We ran r2SCAN on an In6TeO12(10-11) slab (space group R-3) (InO2 termination above In) and found that its surface energy σ is 1.3 J m-2.

We ran r2SCAN on Na3RhTi2S6 (space group C2/m) and found that its electron density-of-states effective mass is 3.7 mₑ, its electron effective density of states (Nc) at 300 K is 1.8e+20 cm^-3, its separation between the lowest conduction band and the next one of the same spin is 0.00 eV, its separation between Ec↑ and Ec↓ is 0.20 eV, its mh is 1.4 mₑ and its m*_DOS,h is 1.2 mₑ.

When La6NiRuIn2 (space group R-3) is calculated with r2SCAN, the E_form is -0.4 eV/atom.

When HfPd2Au (space group I4/mmm) is calculated with r2SCAN, the shear modulus G is 75 GPa and the elastic modulus is 199 GPa.

When CuNiPt2O6 (space group Cmmm) is calculated with r²SCAN+U, the electric field gradient Vzz at Cu is -21.3 ×10²¹ V/m², the asymmetry parameter of the electric field gradient at Cu is 0.02, the magnitude of the Cu quadrupole coupling constant is 113 MHz, the highest Cu NQR frequency is 56.6 MHz, the electric field gradient Vzz at Ni is -17.3 ×10²¹ V/m² and the asymmetry parameter of the electric field gradient at Ni is 0.01.

When electron transport in AgMg2InS4 (space group I-42m) is calculated with r²SCAN + SOC, the thermopower at 600 K for a doping level of 1e+18 cm⁻³ is -404 μV K⁻¹, the thermopower at 600 K for a doping level of 1e+19 cm⁻³ is -214 μV K⁻¹ and the thermopower at 600 K for a doping level of 1e+20 cm⁻³ is -72 μV K⁻¹.

We ran SOGGA11 on Ir2Co8Ni (space group C2/m) and found that its magnetic moment per atom is 1.2 μB per atom.

We ran r²SCAN+rVV10 on US2I2 (space group C2/m) and found that its monolayer ionization energy is 5.84 eV, its monolayer EA is 4.86 eV, its monolayer thickness between outermost atomic centers is 4.08 Å, its d_interlayer (bulk) is 7.09 Å and its min. interlayer contact length is 4.08 Å.

When Na5AuP2 (space group P63/mmc) is calculated with HSE06, the theoretical Eg^dir is 1.22 eV, the theoretical band gap in the presence of spin-orbit coupling is 0.94 eV and the theoretical lowest direct energy gap with spin–orbit effects is 1.20 eV.

When Br on S's site in Zn2P2S6 (space group C2/m) (site 8j at 0.25 0.33 0.25, in the growth that favours it most) is calculated with r²SCAN+rVV10 with HSE06 band edges (remark: further charges may be stable), the formation energy (charge +1, Fermi level at VBM) is 0.00 eV, the formation energy (charge 0, Fermi level at VBM) is 1.89 eV and the formation energy (charge -1, Fermi level at VBM) is 3.58 eV.

When SrMg4Pt (space group Pmma) is calculated with r2SCAN, the partial DOS of Sr 4d states at EF per eV and Sr atom is 0.94 and the partial DOS of Pt 5d states at EF per eV and Pt atom is 0.15.

When CsAsCl6 (space group C2/c) is calculated with r²SCAN+rVV10 shifted to the HSE06 gap, the refractive index at 589 nm at 25° to the c axis is 1.96, the refractive index along the b axis at 589 nm is 1.96 and the refractive index for 589 nm light polarised at an angle of 38° to the a-axis is 1.98.

We ran r²SCAN+U on Na2InPuBr8 (space group P2/m) and found that its electric field gradient Vzz at Na is 0.65 ×10²¹ V/m², its asymmetry parameter of the electric field gradient at Na is 0.24, its magnitude of the Na quadrupole coupling constant is 1.64 MHz, its highest Na NQR frequency is 0.828 MHz, its electric field gradient Vzz at In is -7.97 ×10²¹ V/m² and its asymmetry parameter of the electric field gradient at In is 0.17.

We ran r²SCAN+U+rVV10 shifted to the HSE06 gap on RbCo2RhCl8 (space group R-3) and found that its long-wavelength refractive index is 1.97, its clamped-ion dielectric permittivity ε(∞) is 3.88, its refractive index at 589 nm is 2.06, its birefringence in the long-wavelength limit is 0.002, its birefringence at 589 nm is 0.004 and its Abbe number Vd is 11.

We ran r²SCAN with HSE06 band edges on a Cl_O center in MgGe2O5 (space group P-1) (2i site at (0.31, 0.36, 0.62), under the growth conditions most favorable for the defect) and found that its ΔHf (EF = E_VBM + Eg/2) is 1.50 eV.

When IrS2 (space group Pnma) (using the r²SCAN-relaxed structure) is calculated with HSE06, the theoretical E_gap is 1.1 eV. Experimentally, IrS2 (Pnma) has an optical gap of 0.9 eV (300 K, direct).